DFT results

PET-MAD-S 1.6+D3(BJ) (machine-learned potential) gives Mg₂AgSb (Fm-3m) a cell volume V (16 atoms) of 326.6 Å³.

r2SCAN gives In₂PAs (P3m1) a cell volume of 325.1 Å³ and a number of formula units Z of 3.

PET-OMat-S+D3(BJ) (machine-learned potential) gives SnSSe (F-43m) a conventional cell volume of 1182 Å³ and a number of formula units Z of 16.

r2SCAN+rVV10 gives Hf₂SnPtSe₈ (P3m1) a cell volume (Z = 1) of 295.0 Å³ and a volume per atom of 24.58 Å³.